Calculated properties

With GGA-PBE, we obtain for Ga3Al3As5Sb [No. 8] ((001) plane strained biaxially by +2%) a strain energy of 8.171 meV per atom and an avg. in-plane stress (+ = tension) of 2.579 GPa. Calculations on merenskyite (palladium ditelluride) (-1.5% axial strain in the [11-20] direction) with PET-MAD-S 1.6 (machine-learned potential) yield a strain energy of 1.314 meV per atom and a longitudinal stress in uniaxial tension (+) or compression (−) of -1.053 GPa. With SCAN, we obtain for ZnO [F-43m] (-4.5% uniaxial strain along [111]) a strain energy of 13.49 meV per atom and a longitudinal stress in uniaxial tension (+) or compression (−) of -7.361 GPa. Calculations on cubic boron arsenide [No. 216] ((001) plane strained biaxially by +3%) with PET-OMat-S+D3(BJ) (machine-learned potential) yield a strain energy of 20.82 meV per atom and an avg. in-plane stress (+ = tension) of 7.885 GPa. Calculations on cubic cadmium sulfide [No. 216] (+1.2% axial strain in the [111] direction) with Stillinger-Weber (force field) yield a strain energy of 1.233 meV per atom and a longitudinal stress in uniaxial tension (+) or compression (−) of 1.325 GPa. With PET-OMat-S (machine-learned potential), we obtain for Cd4SeSTe2 [Pm] (-1.2% biaxial strain in the (001) plane) a strain energy of 1.747 meV per atom and an avg. in-plane stress (+ = tension) of -0.731 GPa. Calculations on D022 titanium trialuminide ((001) plane strained biaxially by +1.5%) with EAM (force field) (remark: doubtful: it relaxed to a cell whose proportions differ from the given one's by over 8%) yield a strain energy of 3.320 meV per atom and an avg. in-plane stress (+ = tension) of 2.036 GPa. With DFT-LDA, we obtain for ordered AlP0.5As0.5 [No. 156] ((0001) plane strained biaxially by +1.2%) a strain energy of 3.339 meV per atom and an avg. in-plane stress (+ = tension) of 2.106 GPa.